Simulation summary

Q: What does HSE06 give for rhombohedral CsLi2CeBr6 [R-3, No. 148]?
A: The sizes of the largest moments within atomic spheres (Ce) is 0.99 μB.

Q: What does r2SCAN+rVV10 give for triclinic Li2SrPuBr8 [P-1, No. 2]?
A: The net magnetic moment is 0.33 μB/atom.

Task: estimate the r2SCAN result for CaAg3In2 [C2/m].
Answer: electrons per atom (filled shells, Ag 4d) 9.8, band centre from the Fermi level (filled shells, Ag 4d) -5.06 eV, electrons per atom (filled shells, In 5s) 1.4, band centre from the Fermi level (filled shells, In 5s) -5.66 eV, electrons per atom (filled shells, In 5p) 2.7 and band centre from the Fermi level (filled shells, In 5p) -2.50 eV

Q: What does revPBE+D3 give for Ba3MgNb2O9 [P-3m1]?
A: The formation energy is -2.92 eV/atom.